First-principles data

Formula & Symmetry & Functional & Result \\
\hline
ordered Cd$_{0.5}$Hg$_{0.5}$Te$_{0.25}$Se$_{0.75}$ & P3m1, #156 & Stillinger-Weber (force field) & unit cell volume 468.9 Å³; number of atoms in the cell 16 \\
Ca$_{2}$InBi$_{6}$ & C2/m, #12 & r²SCAN+rVV10 & unit cell volume 556.2 Å³; number of atoms in the cell 18 \\
Sn$_{3}$O$_{2}$I$_{2}$ & C2/m, #12 & r²SCAN+rVV10 & unit cell volume (14 atoms) 377.5 Å³; volume per atom 26.97 Å³ \\
Ba$_{2}$Al & C2/m, #12 & r²SCAN+rVV10 & unit cell volume (Z = 4) 563.4 Å³; volume per atom 46.95 Å³ \\
Zr5Co & P4/mmm & EAM (force field) & unit cell volume 124.5 Å³; number of atoms in the cell 6; volume per atom 20.74 Å³ \\
ordered Cd$_{0.5}$Zn$_{0.5}$S & R3m, #160 & GGA-PBEsol & unit cell volume (hexagonal axes) 266.4 Å³; number of atoms in the cell 12 \\
InBiTa$_{2}$O$_{8}$ & P-1, #2 & MACE-MPA-0 (machine-learned potential) & unit cell volume (24 atoms) 316.3 Å³ \\
Rh2O3(II)-type indium oxide & - & SevenNet-0 (machine-learned potential) & unit cell volume 257.2 Å³; number of formula units Z 4 \\
Sm$_{2}$MnRhO$_{6}$ & P2$_{1}$/c, #14 & r²SCAN+U & unit cell volume 235.0 Å³; number of formula units Z 2 \\
DyPd2Si2 & I4/mmm & r²SCAN & unit cell volume (Z = 2) 168.8 Å³ \\
Sr$_{2}$Mn$_{2}$BiAs$_{3}$ & Imm2, #44 & r²SCAN+rVV10 & unit cell volume (Z = 2) 392.8 Å³ \\
ScPtNS & P4/mmm, #123 & revTPSS & unit cell volume (Z = 1) 57.04 Å³ \\
Ba$_{4}$PuRu$_{3}$O$_{12}$ & R-3m, #166 & r²SCAN+U & unit cell volume (hexagonal axes, 60 atoms) 876.0 Å³ \\
Pt$_{5}$Al$_{3}$ & Pbam, #55 & r²SCAN+SOC & unit cell volume 231.8 Å³; number of formula units Z 2; volume per atom 14.49 Å³ \\
La$_{5}$Sn & C2/m, #12 & r²SCAN & unit cell volume 404.6 Å³; number of atoms in the cell 12; volume per atom 33.72 Å³ \\
MnNi$_{2}$Bi & P4/mmm, #123 & PET-OMat-S (machine-learned potential) & unit cell volume (Z = 1) 60.39 Å³ \\
Pb$_{5}$MgTeSe$_{3}$S$_{2}$ & I4mm, #107 & GGA-PBEsol & unit cell volume 1314 Å³; number of atoms in the cell 48 \\
CaRuZn & Imma & DFT-LDA & unit cell volume 203.5 Å³; number of atoms in the cell 12; volume per atom 16.95 Å³ \\
LaPd$_{2}$Ge$_{2}$ & I4/mmm, #139 & GGA-PBE & unit cell volume 198.2 Å³; number of atoms in the cell 10; volume per atom 19.82 Å³ \\
LaPd$_{2}$Ga & P6$_{3}$/mmc, #194 & r²SCAN & unit cell volume 164.8 Å³; number of formula units Z 2 \\
MgGa2Te4 & I-4 & r²SCAN+rVV10 & unit cell volume (14 atoms) 446.6 Å³ \\
Rb$_{4}$AuI$_{3}$ & Cmmm, #65 & r²SCAN & unit cell volume 779.5 Å³; number of formula units Z 2 \\
Fe4Ni7Ir & P-1 & r²SCAN & unit cell volume 136.6 Å³; number of formula units Z 1 \\
LiAgCu$_{16}$ & C2/m, #12 & PET-MAD-S 1.6 (machine-learned potential) & unit cell volume 426.7 Å³; number of atoms in the cell 36; volume per atom 11.85 Å³ \\
TiNb$_{2}$Br$_{6}$ & P-1, #2 & r²SCAN+D4 & unit cell volume 470.5 Å³; number of atoms in the cell 18 \\
Ga$_{4}$NPSb$_{2}$ & R3m, #160 & GGA-PBE & unit cell volume (hexagonal axes) 554.5 Å³; number of atoms in the cell 24 \\
BeSnAsP & I2$_{1}$2$_{1}$2$_{1}$, #24 & r²SCAN & unit cell volume 336.3 Å³; number of atoms in the cell 16 \\
Ba$_{2}$SrRuS$_{6}$ & I4/m, #87 & GGA-PBEsol & unit cell volume 480.2 Å³; number of formula units Z 2 \\
rock-salt aluminum nitride & - & GGA-PBEsol & unit cell volume 66.35 Å³; number of formula units Z 4 \\
Sr$_{5}$In$_{4}$ & C2/m, #12 & r²SCAN & unit cell volume (Z = 2) 675.0 Å³ \\
UAs2 & P4/nmm & PET-OMATPES (a learned potential that was trained on r²SCAN), at its own relaxed structure and not DFT's & unit cell volume (Z = 2) 131.1 Å³ \\
CdO & F-43m & DFT-LDA & unit cell volume (Z = 4) 126.8 Å³ \\